First-principles data

compound & symmetry & theory & remark & result \\
\hline
In$_4$NiRhTm$_3$ & P$\bar{6}$, no. 174 & r2SCAN+rVV10 & - & conventional cell volume 188.8 Å³; number of formula units Z 1 \\
Mn$_6$Mo$_2$W & Fmmm, orthorhombic & DFT (r2SCAN) & doubtful & unit cell volume 516.9 Å³; number of atoms in the cell 36 \\
AgBeGaTe$_3$ & Cc, monoclinic & r2SCAN+rVV10 & - & volume of the unit cell 654.7 Å³; number of atoms in the cell 24; volume per atom 27.28 Å³ \\
Sr$_2$Ni$_2$Sn$_2$N & C2/m, monoclinic & r2SCAN+rVV10 & - & unit cell volume (Z = 2) 295.8 Å³; volume per atom 21.13 Å³ \\
NaLiNb$_2$O$_6$ & R3, rhombohedral & MACE-MPA-0 (machine-learned potential) & - & unit-cell volume (hexagonal axes) 359.7 Å³; number of formula units Z 3 \\
ordered Ba$_{0.2}$Sr$_{0.8}$O & C2/m, monoclinic & DFT (r2SCAN) & - & volume of the unit cell 359.6 Å³; number of atoms in the cell 20; volume per atom 17.98 Å³ \\
Tl$_5$Te$_3$ & I4/mcm, tetragonal & DFT-PBE & - & unit cell volume 1078 Å³; number of atoms in the cell 32 \\
wurtzite boron phosphide & - & DFT-PBE & - & cell volume V (Z = 2) 46.98 Å³ \\
Ti4Si3C & Pm-3m & DFT (r2SCAN) & - & volume of the unit cell 119.2 Å³; number of atoms in the cell 8; volume per atom 14.90 Å³ \\
In$_2$Al$_2$N$_3$As & Pmm2, orthorhombic & DFT-PBEsol & - & unit-cell volume (Z = 1) 122.2 Å³; volume per atom 15.27 Å³ \\
CuFeBr$_4$ & P$\bar{4}$2c, tetragonal & r2SCAN+U & - & unit cell volume (12 atoms) 352.7 Å³ \\
Sc$_2$ZrCo$_3$ & P4/mmm, tetragonal & SevenNet-0 (machine-learned potential) & - & cell volume (Z = 1) 93.60 Å³ \\
BaGe6 & Im-3m & DFT (r2SCAN) & - & conventional cell volume (14 atoms) 355.2 Å³ \\
Ta$_4$CuNi$_2$ & Cmmm, orthorhombic & HSEsol & - & unit cell volume (Z = 2) 202.1 Å³ \\
MgZrPdAg & F$\bar{4}$3m, cubic & DFT (LDA) & - & unit cell volume 275.8 Å³; number of atoms in the cell 16 \\
ordered CdSiAs$_{0.5}$P$_{1.5}$ & C2, monoclinic & r2SCAN+rVV10 & - & conventional cell volume 346.6 Å³; number of atoms in the cell 16 \\